Calculated properties

With PBE, we obtain for orthorhombic KNaNbO₆Ta (Pmm2, No. 25) a unit cell volume of 129.3 Å³ and a number of formula units Z of 1.
With r2SCAN+U, we obtain for Li5VO2F4 (P31m) a unit cell volume of 290.9 Å³ and a number of formula units Z of 3.
With r2SCAN, we obtain for tetragonal Pt₃TiZn₂ (P4/mmm, No. 123) a volume of the conventional unit cell of 87.56 Å³, a number of formula units Z of 1 and a volume per atom of 14.59 Å³.
Calculations on trigonal C₂GeW (P3m1, No. 156) with PBEsol yield a conventional cell volume of 197.3 Å³ and a number of formula units Z of 4.
With r2SCAN, we obtain for antiperovskite Ca₃OSn a cell volume V (Z = 1) of 111.8 Å³ and a volume per atom of 22.35 Å³.
With GFN1-xTB (tight binding), we obtain for Ag4CdHgBr8 (Amm2) a cell volume of 940.9 Å³ and a number of atoms in the cell of 28.
With r2SCAN+rVV10, we obtain for trigonal GeS₂Se₄Sn₂ (P3m1, No. 156) a volume of the conventional unit cell (9 atoms) of 216.9 Å³.
Calculations on tetragonal OS₂Sc₂ (P4/nmm, No. 129) with LDA yield a volume of the unit cell of 162.3 Å³ and a number of atoms in the cell of 10.